Computed values

MgGeSb2O8 (C2/m, No. 12)
functional: MACE-MPA-0 (machine-learned potential)
conventional cell volume (24 atoms): 309.7 Å³

lutetium indium oxide LuInO3 (P63cm, No. 185)
functional: r2SCANh
unit cell volume (30 atoms): 403.8 Å³
volume per atom: 13.46 Å³